Simulation summary

Formula  Space group  Method  Result
SnGeSi14  Amm2, No. 38  PET-MAD-S 1.6 (machine-learned potential)  unit-cell volume 675.5 Å³; number of formula units Z 2
SbGaO2Se  P4mm, No. 99  MACE-MPA-0 (machine-learned potential)  unit-cell volume (Z = 1) 85.14 Å³
RuAl  P-6m2, No. 187  PET-OMat-S (machine-learned potential)  unit-cell volume (Z = 1) 28.22 Å³
antifluorite Li2Se  Fm-3m  r2SCAN  unit-cell volume (12 atoms) 213.3 Å³
KNaTiF6  P63/mmc, No. 194  r2SCAN  unit-cell volume 276.3 Å³; number of formula units Z 2; volume per atom 15.35 Å³
spinel MnTi2O4  -  PBEsol  unit-cell volume 606.6 Å³; number of formula units Z 8
BiRh(SeO3)3  P212121, No. 19  r2SCAN  unit-cell volume 838.3 Å³; number of atoms in the cell 56
AgCa2GaSe4  I-42m, No. 121  PBEsol  unit-cell volume 465.5 Å³; number of formula units Z 2; volume per atom 29.10 Å³
WB6  C2/m, No. 12  r2SCAN  unit-cell volume 1182 Å³; number of atoms in the cell 140; volume per atom 8.440 Å³
Fe2CoNi  Cm, No. 8  SevenNet-0 (machine-learned potential)  unit-cell volume 88.14 Å³; number of atoms in the cell 8; volume per atom 11.02 Å³
Rb3Cu2Cl9  R-3c, No. 167  r2SCAN  unit-cell volume (hexagonal axes) 2235 Å³; number of atoms in the cell 84
gamma-TiCu  P4/nmm, No. 129  EAM (force field)  unit-cell volume (4 atoms) 59.39 Å³
ordered RhIn0.25Al0.75  P4/mmm, No. 123  r2SCAN  unit-cell volume 112.8 Å³; number of atoms in the cell 8
Sc3GeN  Pm-3m, No. 221  HSE06  unit-cell volume 81.71 Å³; number of formula units Z 1
NiC2N2Se2  C2/m  r2SCAN+rVV10  unit-cell volume (14 atoms) 241.0 Å³
NaI  R-3m, No. 166  r2SCAN+rVV10  unit-cell volume (hexagonal axes, 18 atoms) 589.3 Å³
Au2P2Se3S  Cm  rVV10  unit-cell volume (16 atoms) 396.1 Å³; volume per atom 24.75 Å³
Ni5SiAs  P4/mmm  MACE-MPA-0 (machine-learned potential)  unit-cell volume (7 atoms) 83.63 Å³; volume per atom 11.95 Å³
RhSn2  Fm-3m  PBEsol  unit-cell volume (12 atoms) 252.4 Å³; volume per atom 21.03 Å³
α-Zn3P2  P42/nmc, No. 137  r2SCAN  unit-cell volume (40 atoms) 730.5 Å³; volume per atom 18.26 Å³
SrCaNBr  R3m, No. 160  PBEsol  unit-cell volume (hexagonal axes) 261.7 Å³; number of atoms in the cell 12; volume per atom 21.81 Å³
LuSc5Ru4Al2  I4/mmm, No. 139  r2SCAN  unit-cell volume (Z = 2) 426.4 Å³; volume per atom 17.77 Å³
MnNi4Ga  Cmcm, No. 63  r2SCAN  unit-cell volume (24 atoms) 272.9 Å³
CaCu2Si2N  I4/mmm, No. 139  PBEsol  unit-cell volume 173.9 Å³; number of atoms in the cell 12; volume per atom 14.49 Å³
PbCrBO4  Pnma, No. 62  PBE+U  unit-cell volume 360.4 Å³; number of formula units Z 4; volume per atom 12.87 Å³
cubic perovskite CsCdF3  -  PBE+D3  unit-cell volume (5 atoms) 93.35 Å³
Si2GeC  P-4m2  GFN1-xTB (tight binding)  unit-cell volume 65.22 Å³; number of atoms in the cell 4; volume per atom 16.31 Å³
ScAlN2  Pm, No. 6  PBEsol  unit-cell volume 117.5 Å³; number of formula units Z 3
ScCd2AsO6  P4/mmm, No. 123  PET-OMat-S (machine-learned potential)  unit-cell volume (10 atoms) 120.8 Å³
Ac2SnO2  I4/mmm  r2SCAN+rVV10  unit-cell volume (10 atoms) 259.4 Å³
NiZnGa  P42/mmc, No. 131  PET-OMat-S (machine-learned potential)  unit-cell volume (Z = 2) 91.51 Å³
Ta3Cd  Cmmm, No. 65  MS-B86bl  unit-cell volume (Z = 2) 146.3 Å³